Formula & Symmetry & Theory & Result \\
\hline
orthorhombic ZrMnBa$_{2}$S$_{5}$ & Cmc2$_{1}$ & r²SCAN+rVV10 & energy above the hull (EAH) 30 meV atom⁻¹; cohesive energy of the solid 5.24 eV/atom; ρ$_{calc}$ 4.29 g/cc \\
K2MgHfS4 & P2/m & r2SCAN & energy above the hull (EAH) 0.0 meV atom⁻¹; cohesive energy of the solid 4.41 eV/atom; ρ$_{calc}$ 3.71 g/cc; SOC-corrected formation energy -1.712 eV/atom \\
trigonal Mn$_{2}$RbCs$_{3}$Br$_{9}$ & P$\bar{3}$m1 & r²SCAN+U+rVV10 & magnetization M 0.60 μB/atom \\
cubic SnFe$_{3}$ & Pm$\bar{3}$m & r2SCAN & σ$_{abs}$/V for a small spherical nanoparticle in water at λ = 400–700 nm 21 μm²/μm³; σ$_{abs}$/V for a small spherical nanoparticle in water at λ = 700–1350 nm 5.0 μm²/μm³ \\